Simulation summary

| Crystal | Space group | System | Functional | Electronic heat capacity coefficient γ [mJ/(mol K²)] |
|---|---|---|---|---|
| MoAlN2 | P3m1 | (11-20) surface, 4.5 Å film | PBEsol+DMFT | 3.088 |
| RuZrK2O6 | No. 38 | - | PBEsol+DMFT | 8.20 |
| CuAuO2 | P63/mmc | (10-10) surface, 10.3 Å film | PBEsol+DMFT | 8.212 |
| Ga3Co4V | No. 63 | at 5 GPa | PBEsol+DMFT | 38.440 |
| Ti2Hf2O | No. 164 | on the lattice of Hf2Zr2O | PBEsol+DMFT | 13.760 |
| WMoRhPt | Pmmm | - | PBEsol+DMFT | 7.668 |
| BiPdCa | No. 62 | (100) surface, 7.4 Å film | PBEsol+DMFT | 3.846 |
| VTiHfN3 | No. 44 | - | PBEsol+DMFT | 27.960 |